Simulation summary

Free holes in RbMnO$_{4}$ (Pnma) was studied in r2SCAN + SOC (remark: The holes are so heavy that they may hop rather than move in bands, which the calculation assumes), where its thermopower S with 1e+18 carriers/cm³ at 300 K equals 752 uV/K, its thermopower S with 1e+19 carriers/cm³ at 300 K equals 554 uV/K, its thermopower S with 1e+20 carriers/cm³ at 300 K equals 356 uV/K and its thermopower S with 1e+21 carriers/cm³ at 300 K equals 162 uV/K.
Within DFT-r2SCAN, Hf$_{4}$Zn$_{2}$In$_{5}$ (P2/m) is found to have an electric field gradient (EFG) V$_{zz}$ at zinc nuclei of -1.37 ×10²¹ V/m², an asymmetry parameter of the electric field gradient at Zn of 0.85, a modulus of the zinc nuclear quadrupole coupling e²Qq/h of 4.04 MHz and a highest Zn NQR frequency of 1.10 MHz.
Na$_{8}$As$_{2}$S (C2/m) was studied in DFT-HSE06, where its theoretical band gap equals 0.86 eV.
arsenopyrite (FeAsS) was studied in DFT-r2SCAN, where its root-mean-square displacement of Fe along one axis at 298 K equals 0.050 angstrom, its root-mean-square displacement of As along one axis at 298 K equals 0.058 angstrom and its root-mean-square displacement of S along one axis at 298 K equals 0.057 angstrom.